We ran r2SCAN+rVV10 with HSE06 band edges on the Rh(001)/LaAlO<sub>3</sub>(10−14) interface and found that its electron barrier is 2.05 eV. We ran r2SCAN+rVV10 on Bi1 Se1 Te1 in C2/m (calculated at 600 K) and found that its lattice thermal conductivity within one 100 nm grain (a) is 0.46 W/(m K), its lattice thermal conductivity within one 100 nm grain (b) is 1.0 W/(m K) and its lattice thermal conductivity within one 100 nm grain (c) is 0.46 W/(m K). When Ag1 K1 Mg1 S2 in P2/c is calculated with PBEsol, the lowest optical phonon at the zone centre (negative if imaginary) is 44.14 cm⁻¹, the mean electronic relative permittivity is 4.543 and the long-wavelength refractive index (mean over directions) is 2.131. We ran r2SCAN on crystalline W<sub>3</sub>TaC<sub>4</sub> on top of a-ZrO<sub>2</sub>, interfacial oxygen 4.5 nm⁻² (remark: a learned potential made the glass) and found that its work function of the parted electrode is 5.281 eV.